Calculated properties

MgPbBi2 in P4/mmm by PET-OMat-S (machine-learned potential) => conventional cell volume 118.6 Å³, number of atoms in the cell 4, volume per atom 29.66 Å³
Fe2Ga3Al5 in Cm, No. 8 by r2SCAN meta-GGA => conventional cell volume 1493 Å³, number of formula units Z 10, volume per atom 14.93 Å³
Hf3ZrO8 in P2 by r2SCAN meta-GGA => conventional cell volume (12 atoms) 147.7 Å³, volume per atom 12.31 Å³
orthorhombic WTe2 by r2SCAN+D3(BJ) => conventional cell volume 312.8 Å³, number of atoms in the cell 12
La2NiP2 in P63/mmc by DFT (PBEsol) => conventional cell volume (10 atoms) 216.3 Å³, volume per atom 21.63 Å³
NbPd7Sb2 in I4/mmm, No. 139 by r2SCAN meta-GGA => conventional cell volume 353.8 Å³, number of atoms in the cell 20
C3H3BrN2S3 in P21/m by SevenNet-l3i5+D3(BJ) (machine-learned potential) (remark: doubtful: it relaxed to a cell whose proportions differ from the given one's by over 8%) => conventional cell volume (24 atoms) 364.0 Å³, volume per atom 15.17 Å³
Ba2BiAlO6 in Fm-3m, No. 225 by r2SCAN meta-GGA => conventional cell volume 536.8 Å³, number of atoms in the cell 40, volume per atom 13.42 Å³
BeCd6SeTe6 in R3m, No. 160 by r2SCAN0 => conventional cell volume (hexagonal axes, 42 atoms) 1356 Å³, volume per atom 32.29 Å³
Li2CdGeO4 in I-42m, No. 121 by r2SCAN meta-GGA => conventional cell volume 182.1 Å³, number of formula units Z 2
LiAg2TaTe4 in I222 by r2SCAN+rVV10 => conventional cell volume 464.5 Å³, number of formula units Z 2, volume per atom 29.03 Å³
Ba2PtSe in R-3m by vdW-DF-cx => conventional cell volume (hexagonal axes, Z = 3) 408.1 Å³, volume per atom 34.00 Å³
Cr6Ir7In8Al8 in Fmm2, No. 42 by DFT (PBE) => conventional cell volume (Z = 4) 2038 Å³
Ba3PdCd3 in Imm2, No. 44 by DFT (PBEsol) => conventional cell volume 471.9 Å³, number of atoms in the cell 14
Ca4Au3Zn in Pmm2 by r2SCAN meta-GGA => conventional cell volume 203.4 Å³, number of formula units Z 1
TiMnRhSn in F-43m, No. 216 by DFT (PBEsol) => conventional cell volume (16 atoms) 231.1 Å³, volume per atom 14.44 Å³
TiWSn4 in Fdd2, No. 43 by DFT (PBEsol) => conventional cell volume 998.8 Å³, number of atoms in the cell 48, volume per atom 20.81 Å³
Ga2B3N4P in R3m, No. 160 by PBE+D3(BJ) => conventional cell volume (hexagonal axes, Z = 3) 274.0 Å³
D03 Fe3Si by r2SCAN+D4 => conventional cell volume (16 atoms) 176.0 Å³, volume per atom 11.00 Å³
BaCd2PtSi in I4mm, No. 107 by HSE06 hybrid DFT => conventional cell volume (Z = 2) 238.8 Å³
Be2Mg4TeSe2S3 in Cm, No. 8 by HSE06 hybrid DFT => conventional cell volume 537.9 Å³, number of formula units Z 2
TaNb2IrNi2 in I4/mmm, No. 139 by SOGGA => conventional cell volume (Z = 4) 344.7 Å³, volume per atom 14.36 Å³
Hf2AgN in Cmcm by r2SCAN meta-GGA => conventional cell volume (16 atoms) 250.4 Å³, volume per atom 15.65 Å³
Pb2BeSn2Te5 in P4mm, No. 99 by DFT (PBEsol) => conventional cell volume (10 atoms) 290.7 Å³
LaCuAl6 in P4/mmm, No. 123 by PET-MAD-S 1.6 (machine-learned potential) => conventional cell volume (8 atoms) 152.5 Å³, volume per atom 19.07 Å³
InSnSb in P3m1, No. 156 by HSE06 hybrid DFT => conventional cell volume 88.53 Å³, number of atoms in the cell 3
RbF3 in R-3m, No. 166 by r2SCAN+rVV10 => conventional cell volume (hexagonal axes) 190.9 Å³, number of formula units Z 3, volume per atom 15.91 Å³
Tl3Fe5O9 in C2 by r2SCAN meta-GGA => conventional cell volume 467.5 Å³, number of atoms in the cell 34, volume per atom 13.75 Å³
RbNaBr2 in R-3m, No. 166 by r2SCAN meta-GGA => conventional cell volume (hexagonal axes) 399.1 Å³, number of formula units Z 3
ordered Zr0.5Ti0.5O2 in P-4m2, No. 115 by PET-MAD-S 1.6 (machine-learned potential) => conventional cell volume (6 atoms) 63.68 Å³
MgFeCu2N in P4/mmm, No. 123 by TM => conventional cell volume (Z = 1) 58.83 Å³
SeO3 in Pnna, No. 52 by DFT (PBEsol) => conventional cell volume (16 atoms) 169.7 Å³